With r²SCAN+U, scaled to measurement, we obtain for monoclinic Sr3La(CN2)2F5 (space group Cm) an energy of Mn²⁺'s emission from r2SCAN+U of 2.02 eV.
Calculations on monoclinic Ca2LaYGa2O8 (space group P21/m) with r²SCAN+U, scaled to measurement yield an energy of Mn²⁺'s emission from r2SCAN+U of 1.88 eV.
With r²SCAN+U, scaled to measurement, we obtain for CaBi2Se2F4 (space group I4/mmm) an energy of Mn²⁺'s emission from r2SCAN+U of 2.32 eV.
With r²SCAN+U, scaled to measurement, we obtain for CsMg4Sb2O6F7 (space group P312) an energy of Mn²⁺'s emission from r2SCAN+U of 1.98 eV.
Calculations on tetragonal AgZn2InS4 (space group I-42m) with r²SCAN+U, scaled to measurement yield an energy of Mn²⁺'s emission from r2SCAN+U of 2.05 eV.
With r²SCAN+U, scaled to measurement, we obtain for monoclinic CaLaAlHfO6 (space group Pc) an energy of Mn²⁺'s emission from r2SCAN+U of 1.56 eV.